Calculated properties

| formula | space group | case | method | remark | result |
|---|---|---|---|---|---|
| monoclinic Ta₂MoAlN₂ | P2₁/m | W incorporated on the Ta sublattice (site 1 of 2), 1 in 8 | HSE06 | - | energy of substitution 2.2 eV |
| orthorhombic RbKPuO₄ | Cmcm | - | r2SCAN | - | absolute value of the spin moment μ_S at the Pu site (SOC included) 1.63 Bohr magnetons |
| rhombohedral MgZr₂(0001) | R3̄m | terminated by Zr over Zr | r2SCAN | - | electron work function 4.2 eV |
| orthorhombic Ag₅Al₆ | Immm | - | r2SCAN | - | average DOS within approximately ±0.4 eV of the Fermi level 0.295 states/eV per atom |
| GeSiO4 | P3121 | holes | r2SCAN with spin–orbit coupling | The holes are so heavy that they may hop rather than move in bands, which the calculation assumes | 600 K Seebeck coefficient when doped to 1e+18 carriers per cubic centimeter 848 μV/K; 600 K Seebeck coefficient when doped to 1e+19 carriers per cubic centimeter 649 μV/K; 600 K Seebeck coefficient when doped to 1e+20 carriers per cubic centimeter 451 μV/K; 600 K Seebeck coefficient when doped to 1e+21 carriers per cubic centimeter 253 μV/K |
| Sc4Co2RuGa | R-3m | - | r2SCAN | - | size of the Ru NMR quadrupolar coupling C_Q 35.4 MHz; highest ν_NQR(Ru) 10.5 MHz; electric field gradient V_zz at Ga 1.02 ×10²¹ V/m²; electric field gradient asymmetry η at the gallium nucleus 0.77; size of the Ga NMR quadrupolar coupling C_Q 4.21 MHz; highest ν_NQR(Ga) 2.30 MHz |
| monoclinic ScZn₅ | C2/m | - | r2SCAN | - | lightness (L*) 79; CIELAB a* (+ red, − green) 2; CIELAB b* 1; CIELAB chroma C* 2 |
| orthorhombic Rh₄CuGa₃ | Pmmm | - | r2SCAN | - | 4d-projected local density of states at the Fermi level per eV per rhodium atom 0.62; 3d-projected local density of states at the Fermi level per eV per copper atom 0.48; 4s-projected local density of states at the Fermi level per eV per gallium atom 0.017; 4p-projected local density of states at the Fermi level per eV per gallium atom 0.091 |
| triclinic ZrPtS₄ | P1̄ | - | r2SCAN+D3(BJ) | - | formation energy -1.1 eV per atom |
| tetragonal BaMg₂N₂ | I4/mmm | - | r2SCAN with spin–orbit coupling | - | VB spin splitting 0.00 meV; valence-band spin-splitting strength α_v 0.00 eV Å; conduction band spin-splitting energy 0.00 meV; conduction band spin splitting parameter α_c 0.00 eV Å |
| triclinic HoGaBr₆ | P1̄ | - | r2SCAN+rVV10 | - | energy relative to competing phases 12 meV atom⁻¹ |
| olivine-type Mg₂SiSe₄ | - | - | the study of doping limits (r2SCAN+rVV10, against HSE06's band edges) | - | E_C − E_F at the n-type doping limit 0.824 eV; p-type doping limit above the VBM -0.05 eV |